Calculated properties

Calculations on SrF₂(110) covered by Mg(0001) with r²SCAN+rVV10 (remark: this method failed a lab check: a work of adhesion's change between two substrates) yield an interfacial work of separation of 0.40 J m⁻², a work of adhesion (limited to the metal's work of cohesion) of 0.40 J m⁻² and an equilibrium contact angle of 113 °.
Calculations on P-3m1 CaMg2Sb2(0001) on F-43m InSb(111)A with r²SCAN+rVV10 yield an interfacial work of separation of 0.879 J m⁻², a closest atomic contact across the interface of 2.86 angstrom and an interface dipole (ID) of -0.340 eV.
Calculations on MAX-phase Ti₂AlN(0001)/chalcopyrite AgGaTe₂(101) with r²SCAN+rVV10 (remark: this method failed a lab check: work of separation) yield an interfacial work of separation of 2.98 J m⁻².
With r²SCAN+rVV10, we obtain for tetragonal Ba₂ZrO₄(001)/tetragonal CdAs₂(110) an interfacial work of separation of 0.843 J m⁻², a closest atomic contact across the interface of 2.10 angstrom and an interface dipole (ID) of -1.74 eV.
With r²SCAN+rVV10, we obtain for face-centered cubic Ag(100)/fcc Pt(100), fit 4 an interfacial work of separation of 3.29 J m⁻², a closest atomic contact across the interface of 2.66 angstrom and an interfacial contact potential of -1.59 eV.
With r²SCAN+rVV10, we obtain for monoclinic InNbO₄(010)/hexagonal GaN(10-10) an interfacial work of separation of 2.22 J m⁻², a closest atomic contact across the interface of 1.91 angstrom and an interface dipole (ID) of -0.728 eV.
Calculations on Au(111) on YF3(111) (β-YF3 structure) with r²SCAN+rVV10 (remark: this method failed a lab check: a work of adhesion's change between two substrates) yield an interfacial work of separation of 0.490 J m⁻², a work of adhesion (limited to the metal's work of cohesion) of 0.486 J m⁻² and an equilibrium contact angle of 127 °.
With r²SCAN+rVV10, we obtain for F-43m InAs(110) on Fd-3m ZnRh2O4(110) an interfacial work of separation of 2.13 J m⁻², a closest atomic contact across the interface of 2.12 angstrom and an interface dipole (ID) of -0.839 eV.
Calculations on cubic CaS(100)/tetragonal BaTiO₃(100), fit 2 with r²SCAN+rVV10 yield an interfacial work of separation of 0.717 J m⁻², a closest atomic contact across the interface of 2.40 angstrom and an interface dipole (ID) of -0.360 eV.
Calculations on hexagonal Ta₂AlC(0001)/orthorhombic InGaN₂(100) [wurtzite (11-20)] with r²SCAN+rVV10 (remark: this method failed a lab check: work of separation) yield an interfacial work of separation of 4.03 J m⁻².
Calculations on hexagonal Mg(0001)/hexagonal Si₃N₄(10-10) with r²SCAN+rVV10 (remark: this method failed a lab check: work of separation) yield an interfacial work of separation of 2.24 J m⁻².
Calculations on monoclinic Ga₂O₃(100)/orthorhombic PbZrO₃(001) with r²SCAN+rVV10 yield an interfacial work of separation of 1.68 J m⁻², a closest atomic contact across the interface of 1.96 angstrom and an interface dipole (ID) of 1.17 eV.